- LuNa2GaS4 in #82: DFT-PBEsol conventional cell volume 405.8 Å³, number of atoms in the cell 16
- double perovskite Sr2AlTaO6 in Fm-3m: DFT-PBEsol unit cell volume 470.5 Å³, number of formula units Z 4
- Ge3SiO8 in C2/m: MACE-MPA-0 (machine-learned potential) unit cell volume 222.6 Å³, number of formula units Z 2
- ordered K0.5Na0.5InSi in #99: r²SCAN+SOC unit cell volume 160.1 Å³, number of atoms in the cell 6, volume per atom 26.68 Å³
- NbW2MoSe8 in #187: PBE+D3(BJ) conventional cell volume 241.6 Å³, number of atoms in the cell 12, volume per atom 20.13 Å³
- LiSrAl3N4 in #2: rVV10 unit cell volume (Z = 4) 425.5 Å³
- Cd4SnSe5 in #139: DFT-r2SCAN unit-cell volume 476.1 Å³, number of formula units Z 2
- Na6AsBi in #187: PET-MAD-S 1.6 (machine-learned potential) conventional cell volume 222.0 Å³, number of atoms in the cell 8, volume per atom 27.75 Å³